Computed values

Mg₂SiGeAs₄ (space group I4̄)
functional: DFT-HSE06
unit cell volume (16 atoms): 383.4 Å³

chalcopyrite CuGaS2 (space group I-42d)
functional: DFT (LDA)
unit cell volume: 285.9 Å³
number of formula units Z: 4

Ag₄CuIn (space group Amm2)
functional: DFT-r2SCAN
unit cell volume: 206.0 Å³
number of atoms in the cell: 12

NbAsO₅ (niobium oxide arsenate) (space group Pnma)
functional: DFT-PBE
unit cell volume (Z = 4): 455.7 Å³

BiSbSTe2 (space group P2/m)
functional: PET-OMat-S+D3(BJ) (machine-learned potential)
unit cell volume (10 atoms): 299.0 Å³

RhAsP (space group P2₁/c)
functional: DFT-HSE06
unit cell volume (Z = 4): 190.9 Å³

TaRhSi (space group Pnma)
functional: DFT-r2SCAN
unit cell volume (12 atoms): 173.9 Å³

BaErP₂O₈ (space group P3̄m1)
functional: MACE-MPA-0 (machine-learned potential)
unit cell volume (Z = 1): 200.4 Å³
volume per atom: 16.70 Å³